First-principles data

We ran revPBE+D3 on titanite-type CaSi2O5 [C2/c] and found that its cell volume V (32 atoms) is 323.2 Å³ and its volume per atom is 10.10 Å³. When ScWF6 [Fm-3m] is calculated with WC, the cell volume V (Z = 4) is 525.6 Å³. We ran PBEsol on TiCu<sub>3</sub>Al<sub>2</sub> [P4/mmm, No. 123] and found that its cell volume V is 79.20 Å³, its number of atoms in the cell is 6 and its volume per atom is 13.20 Å³. When TlRhF<sub>6</sub> [R-3, No. 148] is calculated with PET-MAD-S 1.6+D3(BJ) (machine-learned potential), the cell volume V (hexagonal axes) is 315.7 Å³, the number of atoms in the cell is 24 and the volume per atom is 13.16 Å³. When Pb<sub>4</sub>SnS<sub>5</sub> [Immm, No. 71] is calculated with PET-OMAD-S (machine-learned potential), the cell volume V (Z = 2) is 506.0 Å³. We ran HSE06 on InGaSe3 [P61] and found that its cell volume V is 827.4 Å³, its number of formula units Z is 6 and its volume per atom is 27.58 Å³. We ran PET-OMat-S (machine-learned potential) on RuZrTiN<sub>3</sub> [P3m1, No. 156] and found that its cell volume V is 63.00 Å³ and its number of formula units Z is 1. We ran HSE06 on TaNb<sub>2</sub>VC<sub>4</sub> [P3m1, No. 156] and found that its cell volume V is 97.06 Å³ and its number of formula units Z is 1. We ran r2SCAN on Cu<sub>2</sub>SnTe<sub>3</sub> [Imm2, No. 44] and found that its cell volume V (12 atoms) is 344.6 Å³. We ran PBE on Cs2Au2Br5I [Fmm2] and found that its cell volume V is 1550 Å³ and its number of atoms in the cell is 40. We ran PBEsol on Sr<sub>2</sub>TaO<sub>4</sub> [I4/mmm, No. 139] and found that its cell volume V is 201.8 Å³ and its number of atoms in the cell is 14. When TiN [R3m] is calculated with r2SCAN, the cell volume V (hexagonal axes) is 115.1 Å³ and the number of atoms in the cell is 12. We ran r2SCAN on GaP3O9 [Cc] and found that its cell volume V is 624.5 Å³ and its number of formula units Z is 4. When Mg<sub>3</sub>Sb<sub>2</sub> (trimagnesium diantimonide) [Ia-3, No. 206] is calculated with r2SCAN+rVV10, the cell volume V is 2336 Å³ and the number of formula units Z is 16. When In<sub>3</sub>As<sub>2</sub>Sb [I-4m2, No. 119] is calculated with r2SCAN, the cell volume V (12 atoms) is 368.2 Å³. We ran PBEsol on MnCoPd3Ni3 [P-4m2] and found that its cell volume V is 99.16 Å³, its number of formula units Z is 1 and its volume per atom is 12.39 Å³.